MgMn4Si8O22 (P1) was studied in r2SCAN+U, where its calculated band gap E_g equals 0.94 eV.
S on O's site in alpha-PbO2-type SnO2 (Pbcn) was studied in r2SCAN with HSE06 band edges (remark: further charges may be stable), where its photoluminescence linewidth at 300 K for recombination of a valence-band hole with the defect in charge state 0 equals 0.56 eV.
P on Si's site in CeSiO4 (I41/amd) (in the growth that favours it most) was studied in r2SCAN with HSE06 band edges (remark: further charges may be stable; Its formation energy is below zero at every Fermi level, so either the crystal takes up this defect in bulk, or a competing phase that would limit it isn't listed), where its midgap formation energy equals -1.18 eV.
Co2Mg2Y7 (Imm2, #44) was studied in r2SCAN (remark: With all its spins parallel, the crystal lies 33 meV per spin above this order in r2SCAN, which is far more than in the model. So its spins don't follow the model, and none of these values can be relied on), where its paramagnetic Curie temperature θ_p equals 327 K.